First-principles data

O20ScZr9 [P1] by r2SCAN meta-GGA => magnetic moment 1.00 μB per formula unit
IrNiRhZr [Pmmm] by r2SCAN meta-GGA => magnetic moment 0.58 μB per formula unit